Computed values

r2SCAN+D4 gives Zr5Se8 [Cm] a magnetic moment per formula unit of 0.00 μB.

PBEsol gives Co4 Fe5 Mn1 [P4/mmm] (remark: another spin order may be lower) a magnetic moment per formula unit of 21.44 μB.

PBE predicts that Li7 Pb2 [P$\bar{3}$m1] has a magnetic moment per formula unit of 0.00 μB.

HSEsol predicts that Ca7 Ge1 O48 Te8 Ti8 [P312] has a magnetic moment per formula unit of 0.00 μB.

mBJ predicts that F4 Mn1 Rb2 [I4/mmm] has a magnetic moment per formula unit of 0.00 μB.

r2SCAN gives Cu1 Na2 O4 Ta1 [P2/c] a magnetic moment per formula unit of 0.00 μB.

r2SCAN gives Cu4 Ho1 Ni1 [P$\bar{6}$m2] (remark: 4f moments left out) a magnetic moment per formula unit of 0.00 μB.

HSE06 gives Bi2 Mo2 O7 [Fd$\bar{3}$m] a magnetic moment per formula unit of 4.00 μB.

r2SCAN+rVV10 predicts that SrBr$_2$·H$_2$O [Pnma] has a magnetic moment per formula unit of 0.00 μB.

r2SCAN predicts that Cr4 Li1 N3 O2 [R$\bar{3}$m] has a magnetic moment per formula unit of 0.00 μB.

r2SCAN predicts that Hg1 O2 Sr1 [R$\bar{3}$m] has a magnetic moment per formula unit of 0.00 μB.

r2SCAN gives CuSc2TaN4 [Cm] a magnetic moment per formula unit of 0.00 μB.

r2SCAN+U predicts that Cd1 Co2 F6 [P$\bar{3}$1m] has a magnetic moment per formula unit of 0.00 μB.

PBE predicts that Cr1 K1 O2 [P6$_3$mc] has a magnetic moment per formula unit of 0.00 μB.

PBE predicts that Gd2 Mo1 O6 [Ccce] has a magnetic moment per formula unit of 0.00 μB.

r2SCAN gives Ca1 Mg2 Y3 [P4/mmm] a magnetic moment per formula unit of 0.00 μB.

r2SCAN+rVV10 predicts that Al2 O7 Si2 [C2/c] has a magnetic moment per formula unit of 0.00 μB.

r2SCAN gives Ba1 S1 Sn2 Te2 [Pmn2$_1$] a magnetic moment per formula unit of 0.00 μB.

r2SCAN+U gives Ba2MnPoO6 [Fm-3m] a magnetic moment per formula unit of 0.00 μB.

PBEsol gives Hf3 S8 V1 [R$\bar{3}$m] (remark: another spin order may be lower) a magnetic moment per formula unit of 1.00 μB.

PBEsol predicts that Hf1 Mo2 O8 Zr1 [C222] (remark: another spin order may be lower) has a magnetic moment per formula unit of 3.54 μB.

r2SCAN gives C1 Hf3 Zn3 [Fd$\bar{3}$m] a magnetic moment per formula unit of 0.00 μB.

r2SCAN predicts that Lu1 Nb4 O8 [P$\bar{6}$m2] has a magnetic moment per formula unit of 0.00 μB.

HSE06 predicts that Ge2 Mn1 Pd1 Sr1 [F222] (remark: another spin order may be lower) has a magnetic moment per formula unit of 4.16 μB.

PBEsol predicts that Nb5 Zr2 [I4/mmm] has a magnetic moment per formula unit of 0.00 μB.

MVS predicts that Bi1 Fe1 Sb1 Sc3 Ti3 [P$\bar{6}$2m] (remark: another spin order may be lower) has a magnetic moment per formula unit of 3.00 μB.

r2SCAN predicts that Cu2 O3 Pb1 [Cmme] has a magnetic moment per formula unit of 0.00 μB.

PBEsol gives As1 Mn3 Pt1 [P$\bar{4}$m2] a magnetic moment per formula unit of 0.00 μB.

r2SCAN+rVV10 gives La1 O3 [Cmcm] a magnetic moment per formula unit of 0.00 μB.

r2SCAN predicts that P2 Sc1 Zr1 [R$\bar{3}$m] has a magnetic moment per formula unit of 0.00 μB.

PBE predicts that Ca(OH)2 [P-3m1] has a magnetic moment per formula unit of 0.00 μB.

r2SCAN predicts that Ni3 Si1 [I4/mmm] has a magnetic moment per formula unit of 0.00 μB.